r2SCAN predicts that RhRuSi2Sr2 (P-4m2, no. 115) has a real part of the relative permittivity at 633 nm of -0.26 and a dielectric loss factor ε″ at 633 nm wavelength of 9.8.
r2SCAN predicts that Al2NiTi (P4/mmm, no. 123) has a real part of the relative permittivity at 633 nm of -0.53 and a dielectric loss factor ε″ at 633 nm wavelength of 17.
r2SCAN predicts that Fe5Zn4 (I4/mmm, no. 139) has a real part of the relative permittivity at 633 nm of -8.2 and a dielectric loss factor ε″ at 633 nm wavelength of 16.
r2SCAN predicts that AuNiZr4 (P4/mcc, no. 124) has a real part of the relative permittivity at 633 nm of -9.6 and a dielectric loss factor ε″ at 633 nm wavelength of 20.